tetragonal ordered BaTe0.5Se0.5 (No. 123) by HSE -> theoretical smallest direct gap 2.47 eV, theoretical band gap with SOC 2.20 eV, theoretical smallest same-k valence-to-conduction gap with SOC 2.20 eV
monoclinic Sb2AsS4Cl (No. 12) by r²SCAN+rVV10 -> V/N 23.8 Å³ per atom
rhombohedral NaCo3FeGe6Te6 (No. 148) by a learned potential, on a structure that the potential relaxed and DFT didn't -> V_MLIP (MLIP-relaxed geometry, not DFT-relaxed) 19.70 Å³ per atom, formation energy from a machine-learning potential on its own relaxed structure without DFT relaxation -0.226 eV/atom, MLP-predicted formation energy with respect to competing phases for a structure relaxed by the MLP only, without DFT 71 meV atom⁻¹
triclinic C14H12N2O4 (No. 2) by HSE -> theoretical band gap 3.96 eV